Simulation summary

[r2SCAN] La2GaCu3O6 (space group C2/m): unit cell volume (Z = 2) = 370.4 Å³
[PBE] tetragonal Cd2STe (space group P4/mmm): unit cell volume = 100.2 Å³, number of formula units Z = 1
[r²SCAN+U] NaMn2O4 (space group Pnma): unit cell volume = 283.6 Å³, number of atoms in the cell = 28
[SOGGA11] monoclinic Nb2TiSi3Ge3 (space group C2): unit cell volume = 285.3 Å³, number of atoms in the cell = 18
[r2SCAN] monoclinic MnLiNaI2Br2 (space group C2): conventional cell volume = 473.8 Å³, number of atoms in the cell = 14, volume per atom = 33.84 Å³
[r²SCAN+rVV10] monoclinic MnAu5Ag4 (space group P2/m) (remark: not the ground state): unit-cell volume (Z = 1) = 169.2 Å³, volume per atom = 16.92 Å³
[r2SCAN] orthorhombic SnIn5 (space group Cmmm): conventional cell volume (12 atoms) = 319.2 Å³, volume per atom = 26.60 Å³
[PET-OMAD-S (machine-learned potential)] ScGaAl2N4 (space group Cm): unit-cell volume (16 atoms) = 185.5 Å³, volume per atom = 11.60 Å³